Sr4Cu2O7 (space group P21/c), electron carriers by r2SCAN with spin–orbit coupling (remark: The undoped crystal's own electrons and holes change the coefficient by 10 μV/K or more up to 10¹⁹ per cm³ at 900 K, and the second set's often at heavier doping and lower temperature too. Those values hang on the gap, and on giving electrons and holes the same relaxation time. r2SCAN usually makes a gap too narrow) → largest ratio of power factor to scattering time at 600 K 9.4 ×10¹⁰ W/(m K² s), largest ratio of power factor to scattering time at 900 K 7.7 ×10¹⁰ W/(m K² s)
trilithium niobate (Li3NbO4) (space group P2/c), electron carriers by HSE06 with spin–orbit coupling → largest ratio of power factor to scattering time at 300 K 14 ×10¹⁰ W/(m K² s), largest ratio of power factor to scattering time at 600 K 27 ×10¹⁰ W/(m K² s), largest ratio of power factor to scattering time at 900 K 30 ×10¹⁰ W/(m K² s)
CuHg2BS4 (space group I-4), holes by HSE06 with spin–orbit coupling → peak τ-scaled power factor σS²/τ at 300 K under the constraint abs(S) ≥ 100 μV K⁻¹ 26 ×10¹⁰ W/(m K² s)
3R-molybdenum(IV) telluride, p-type transport by r2SCAN with spin–orbit coupling (remark: The undoped crystal's own electrons and holes change the coefficient by 10 μV/K or more up to 10¹⁹ per cm³ at 900 K, and the second set's often at heavier doping and lower temperature too. Those values hang on the gap, and on giving electrons and holes the same relaxation time. r2SCAN usually makes a gap too narrow. HSE06 gives these bands a gap of 1.18 eV) → largest ratio of power factor to scattering time at 300 K 12 ×10¹⁰ W/(m K² s), largest ratio of power factor to scattering time at 600 K 33 ×10¹⁰ W/(m K² s), largest ratio of power factor to scattering time at 900 K 53 ×10¹⁰ W/(m K² s)
Na2PdC2 (space group P-3m1), p-type transport by r2SCAN with spin–orbit coupling (remark: The undoped crystal's own electrons and holes change the coefficient by 10 μV/K or more up to 10¹⁹ per cm³ at 900 K, and the second set's often at heavier doping and lower temperature too. Those values hang on the gap, and on giving electrons and holes the same relaxation time. r2SCAN usually makes a gap too narrow. HSE06 gives these bands a gap of 1.49 eV) → largest ratio of power factor to scattering time at 300 K 48 ×10¹⁰ W/(m K² s), largest ratio of power factor to scattering time at 600 K 110 ×10¹⁰ W/(m K² s), largest ratio of power factor to scattering time at 900 K 150 ×10¹⁰ W/(m K² s)
Ag8Te3Se (space group P1), electrons by r2SCAN with spin–orbit coupling (remark: The undoped crystal's own electrons and holes change the coefficient by 10 μV/K or more up to 10¹⁹ per cm³ at 600 K and up to 10¹⁹ at 900 K, and the second set's often at heavier doping and lower temperature too. Those values hang on the gap, and on giving electrons and holes the same relaxation time. r2SCAN usually makes a gap too narrow. HSE06 gives these bands a gap of 0.56 eV) → largest ratio of power factor to scattering time at 300 K 2.3 ×10¹⁰ W/(m K² s), largest ratio of power factor to scattering time at 600 K 5.5 ×10¹⁰ W/(m K² s), largest ratio of power factor to scattering time at 900 K 10 ×10¹⁰ W/(m K² s)
Sr2Ca2P2O (space group I4/mmm), holes by r2SCAN with spin–orbit coupling → largest ratio of power factor to scattering time at 300 K 15 ×10¹⁰ W/(m K² s), largest ratio of power factor to scattering time at 600 K 32 ×10¹⁰ W/(m K² s), largest ratio of power factor to scattering time at 900 K 45 ×10¹⁰ W/(m K² s)
cesium peroxydisulfate (Cs2S2O8) (space group P21/c), electron carriers by HSE06 with spin–orbit coupling (remark: The electrons are so heavy that they may hop rather than move in bands, which the calculation assumes) → largest ratio of power factor to scattering time at 300 K 3.4 ×10¹⁰ W/(m K² s), largest ratio of power factor to scattering time at 600 K 2.1 ×10¹⁰ W/(m K² s), largest ratio of power factor to scattering time at 900 K 1.5 ×10¹⁰ W/(m K² s)
PNF2 (space group Cmc21), holes by HSE06 with spin–orbit coupling → largest ratio of power factor to scattering time at 300 K 41 ×10¹⁰ W/(m K² s), largest ratio of power factor to scattering time at 600 K 62 ×10¹⁰ W/(m K² s), largest ratio of power factor to scattering time at 900 K 72 ×10¹⁰ W/(m K² s)
ordered Sr0.5Ca0.5O2 (space group C2), electron carriers by HSE06 with spin–orbit coupling → largest ratio of power factor to scattering time at 300 K 14 ×10¹⁰ W/(m K² s), largest ratio of power factor to scattering time at 600 K 32 ×10¹⁰ W/(m K² s), largest ratio of power factor to scattering time at 900 K 49 ×10¹⁰ W/(m K² s)
rock-salt lanthanum monoantimonide, electron carriers by HSE06 with spin–orbit coupling → largest ratio of power factor to scattering time at 300 K 2.8 ×10¹⁰ W/(m K² s), largest ratio of power factor to scattering time at 600 K 10 ×10¹⁰ W/(m K² s), largest ratio of power factor to scattering time at 900 K 22 ×10¹⁰ W/(m K² s)
orthorhombic perovskite strontium metaplumbate, electron carriers by HSE06 with spin–orbit coupling → largest ratio of power factor to scattering time at 300 K 2.8 ×10¹⁰ W/(m K² s), largest ratio of power factor to scattering time at 600 K 7.9 ×10¹⁰ W/(m K² s), largest ratio of power factor to scattering time at 900 K 15 ×10¹⁰ W/(m K² s)
Sr4(CN2)N2 (space group Pnma), electrons by HSE06 with spin–orbit coupling → largest ratio of power factor to scattering time at 300 K 2.7 ×10¹⁰ W/(m K² s), largest ratio of power factor to scattering time at 600 K 7.4 ×10¹⁰ W/(m K² s), largest ratio of power factor to scattering time at 900 K 12 ×10¹⁰ W/(m K² s)
BaSr2As2 (space group P-3m1), electrons by HSE06 with spin–orbit coupling → largest ratio of power factor to scattering time at 300 K 11 ×10¹⁰ W/(m K² s), largest ratio of power factor to scattering time at 600 K 31 ×10¹⁰ W/(m K² s), largest ratio of power factor to scattering time at 900 K 49 ×10¹⁰ W/(m K² s)
Sr2RhTaO6 (space group I4/m), electron carriers by r2SCAN with spin–orbit coupling → peak τ-scaled power factor σS²/τ at 300 K under the constraint abs(S) ≥ 100 μV K⁻¹ 15 ×10¹⁰ W/(m K² s)
tin(II) oxide carbodiimide (Sn2O(CN2)) (space group Pccn), electron carriers by r2SCAN with spin–orbit coupling → peak τ-scaled power factor σS²/τ at 300 K under the constraint abs(S) ≥ 100 μV K⁻¹ 6.0 ×10¹⁰ W/(m K² s)
monoclinic potassium hexafluoroyttrate, electron carriers by HSE06 with spin–orbit coupling → largest ratio of power factor to scattering time at 600 K 8.9 ×10¹⁰ W/(m K² s), largest ratio of power factor to scattering time at 900 K 16 ×10¹⁰ W/(m K² s)
TlSmSe2 (space group R-3m), electrons by HSE06 hybrid DFT → largest ratio of power factor to scattering time at 300 K 25 ×10¹⁰ W/(m K² s), largest ratio of power factor to scattering time at 600 K 55 ×10¹⁰ W/(m K² s), largest ratio of power factor to scattering time at 900 K 86 ×10¹⁰ W/(m K² s)
double perovskite Ba2ZnMoO6, electron carriers by HSE06 with spin–orbit coupling → largest ratio of power factor to scattering time at 300 K 16 ×10¹⁰ W/(m K² s), largest ratio of power factor to scattering time at 600 K 37 ×10¹⁰ W/(m K² s), largest ratio of power factor to scattering time at 900 K 46 ×10¹⁰ W/(m K² s)
Sr2OI2 (space group Ibam), electron carriers by r2SCAN with spin–orbit coupling → largest ratio of power factor to scattering time at 300 K 3.2 ×10¹⁰ W/(m K² s), largest ratio of power factor to scattering time at 600 K 10 ×10¹⁰ W/(m K² s), largest ratio of power factor to scattering time at 900 K 19 ×10¹⁰ W/(m K² s)
tetragonal inverse spinel zinc orthogermanate, p-type transport by HSE06 with spin–orbit coupling → largest ratio of power factor to scattering time at 300 K 27 ×10¹⁰ W/(m K² s), largest ratio of power factor to scattering time at 600 K 47 ×10¹⁰ W/(m K² s), largest ratio of power factor to scattering time at 900 K 50 ×10¹⁰ W/(m K² s)
Ba2Ta2O7 (space group C2/m), electrons by r2SCAN with spin–orbit coupling → largest ratio of power factor to scattering time at 300 K 3.1 ×10¹⁰ W/(m K² s), largest ratio of power factor to scattering time at 600 K 8.3 ×10¹⁰ W/(m K² s), largest ratio of power factor to scattering time at 900 K 14 ×10¹⁰ W/(m K² s)
Cu2HgSiTe2Se2 (space group C2), electron carriers by r2SCAN with spin–orbit coupling (remark: The undoped crystal's own electrons and holes change the coefficient by 10 μV/K or more up to 10¹⁸ per cm³ at 600 K and up to 10¹⁹ at 900 K, and the second set's often at heavier doping and lower temperature too. Those values hang on the gap, and on giving electrons and holes the same relaxation time. r2SCAN usually makes a gap too narrow. HSE06 gives these bands a gap of 0.76 eV) → largest ratio of power factor to scattering time at 300 K 4.2 ×10¹⁰ W/(m K² s), largest ratio of power factor to scattering time at 600 K 14 ×10¹⁰ W/(m K² s), largest ratio of power factor to scattering time at 900 K 26 ×10¹⁰ W/(m K² s)
caesium dihydrogen phosphate (CsH2PO4) (space group P21), electron carriers by r2SCAN with spin–orbit coupling → largest ratio of power factor to scattering time at 300 K 2.9 ×10¹⁰ W/(m K² s), largest ratio of power factor to scattering time at 600 K 8.0 ×10¹⁰ W/(m K² s), largest ratio of power factor to scattering time at 900 K 14 ×10¹⁰ W/(m K² s)
BiCdSe2I (space group C2/m), electron carriers by HSE06 with spin–orbit coupling → largest ratio of power factor to scattering time at 300 K 10 ×10¹⁰ W/(m K² s), largest ratio of power factor to scattering time at 600 K 18 ×10¹⁰ W/(m K² s), largest ratio of power factor to scattering time at 900 K 21 ×10¹⁰ W/(m K² s)
CaAg2F8 (space group I422), electron carriers by r2SCAN with spin–orbit coupling → largest ratio of power factor to scattering time at 300 K 17 ×10¹⁰ W/(m K² s), largest ratio of power factor to scattering time at 600 K 24 ×10¹⁰ W/(m K² s), largest ratio of power factor to scattering time at 900 K 23 ×10¹⁰ W/(m K² s)
Na2Zn2O3 (space group P21/c), holes by r2SCAN with spin–orbit coupling → peak τ-scaled power factor σS²/τ at 300 K under the constraint abs(S) ≥ 100 μV K⁻¹ 6.1 ×10¹⁰ W/(m K² s)
CdPo (space group F-43m), electrons by r2SCAN with spin–orbit coupling (remark: The undoped crystal's own electrons and holes change the coefficient by 10 μV/K or more up to 10¹⁸ per cm³ at 300 K, up to 10¹⁹ at 600 K and up to 10¹⁹ at 900 K, and the second set's often at heavier doping and lower temperature too. Those values hang on the gap, and on giving electrons and holes the same relaxation time. r2SCAN can close a real gap. HSE06 gives these bands no gap) → largest ratio of power factor to scattering time at 300 K 1.1 ×10¹⁰ W/(m K² s), largest ratio of power factor to scattering time at 600 K 3.1 ×10¹⁰ W/(m K² s), largest ratio of power factor to scattering time at 900 K 9.0 ×10¹⁰ W/(m K² s)
Sr5OS4 (space group I4), p-type transport by r2SCAN with spin–orbit coupling → largest ratio of power factor to scattering time at 300 K 13 ×10¹⁰ W/(m K² s), largest ratio of power factor to scattering time at 600 K 37 ×10¹⁰ W/(m K² s), largest ratio of power factor to scattering time at 900 K 55 ×10¹⁰ W/(m K² s)
Nb2Ru3Si2 (space group R3m), p-type transport by r2SCAN with spin–orbit coupling (remark: The undoped crystal's own electrons and holes change the coefficient by 10 μV/K or more up to 10¹⁸ per cm³ at 300 K, up to 10²⁰ at 600 K and up to 10²⁰ at 900 K, and the second set's often at heavier doping and lower temperature too. Those values, of which some even have their sign reversed, hang on the gap, and on giving electrons and holes the same relaxation time. HSE06 gives these bands a gap of 0.65 eV) → largest ratio of power factor to scattering time at 300 K 26 ×10¹⁰ W/(m K² s), largest ratio of power factor to scattering time at 600 K 67 ×10¹⁰ W/(m K² s), largest ratio of power factor to scattering time at 900 K 95 ×10¹⁰ W/(m K² s)
Ba2PdF6 (space group Cmce), p-type transport by r2SCAN with spin–orbit coupling (remark: The holes are so heavy that they may hop rather than move in bands, which the calculation assumes) → largest ratio of power factor to scattering time at 300 K 4.0 ×10¹⁰ W/(m K² s), largest ratio of power factor to scattering time at 600 K 2.3 ×10¹⁰ W/(m K² s), largest ratio of power factor to scattering time at 900 K 1.6 ×10¹⁰ W/(m K² s)
ordered AlSb0.5P0.5 (space group I-42d), p-type transport by HSE06 with spin–orbit coupling → largest ratio of power factor to scattering time at 300 K 11 ×10¹⁰ W/(m K² s), largest ratio of power factor to scattering time at 600 K 36 ×10¹⁰ W/(m K² s), largest ratio of power factor to scattering time at 900 K 62 ×10¹⁰ W/(m K² s)